Calculated properties

Q: What does r²SCAN+rVV10 shifted to the HSE06 gap give for CsAgAu2Se2 (space group C2/m)?
A: The principal refractive index at 589 nm (axis inclined 29° to c) is 2.55, the index of refraction at 32° to the a-axis for a wavelength of 589 nm is 2.70 and the refractive index n along [010] at λ = 589 nm is 2.82.

Task: estimate the r²SCAN+U+rVV10 shifted to the HSE06 gap result for InCrVCl6 (space group P312).
Answer: ordinary-ray index of refraction at a wavelength of 589 nm 1.78 and n (E ∥ c, λ = 589 nm) 1.77